Li1 Na3 Np3 Se8 (#166); r²SCAN+rVV10; cell volume (hexagonal axes) 1190 Å³; number of atoms in the cell 45
NbW2RuC4 (Cmm2); r²SCAN; unit cell volume 167.4 Å³; number of atoms in the cell 16